DFT results

With r2SCAN+U, we obtain for Mg1 O4 V3 (Pmmm) a largest atomic moment of 2.19 μB, a magnetisation of 0.00 T and a lead of parallel spins over the best other order of -282 meV per magnetic atom.
Calculations on F4 Ni1 Zn1 (Cmmm) with r2SCAN yield a largest atomic moment of 1.72 μB, a magnetisation of 0.00 T and a lead of parallel spins over the best other order of -2 meV per magnetic atom.